Within r²SCAN, Ti2WB2 in Cmmm is found to have a D$_{calc}$ of 8.68 g/cm^3, an energy relative to competing phases of 68 meV/atom, an E$_{coh}$ of 6.60 eV/atom and a total DOS at the Fermi energy of 0.64 per eV per atom.
As measured, B2O3 (amorphous) has a density of 1850 kg/m³. As measured, B2O3 (phase not stated) has a cohesive energy of 748.81 kcal/mol, or 6.4943 eV per atom (single crystal, 0 K). boron trioxide in Aea2 was studied in r²SCAN, where its D$_{calc}$ equals 3.15 g/cm^3, its energy relative to competing phases equals 28 meV/atom and its E$_{coh}$ equals 6.70 eV/atom.
Zn$_3$Si in Pmmm was studied in GGA-PBEsol, where its D$_{calc}$ equals 6.461 g/cm^3, its mean nearest-neighbor separation equals 2.674 Å, its lattice parameter a equals 2.674 Å, its cell length b equals 3.830 Å, its lattice parameter c equals 5.626 Å and its mean bond length between the Zn site and its 12 nearest neighbours equals 2.730 Å.
Experimentally, YAlO3 (Pnma) has a density of 5.37 g/cm³ (298 K, Ce-activated). YAlO3 in Pnma was studied in r²SCAN, where its D$_{calc}$ equals 5.35 g/cm^3, its energy relative to competing phases equals -2 meV/atom and its E$_{coh}$ equals 6.89 eV/atom.
Within r²SCAN+rVV10, melt-quenched amorphous Hf$_{0.59}$La$_{0.41}$O$_{1.79}$ (remark: a learned potential made the glass) is found to have a material density of 8.03 g/cm^3.
NiMn$_3$Hf$_2$ in P6$_3$/mmc was studied in r²SCAN, where its D$_{calc}$ equals 10.33 g/cm^3, its energy relative to competing phases equals 23 meV/atom, its E$_{coh}$ equals 4.76 eV/atom and its total DOS at the Fermi energy equals 0.79 per eV per atom.
Within r²SCAN, In2SnSe3 in P3m1 is found to have a D$_{calc}$ of 6.03 g/cm^3, an E$_{coh}$ of 3.10 eV/atom and a total DOS at the Fermi energy of 0.074 per eV per atom.
Y$_5$C$_{18}$P$_4$ in P-3m1 was studied in r²SCAN+rVV10, where its D$_{calc}$ equals 3.57 g/cm^3, its energy relative to competing phases equals 36 meV/atom, its E$_{coh}$ equals 7.05 eV/atom and its total DOS at the Fermi energy equals 0.12 per eV per atom.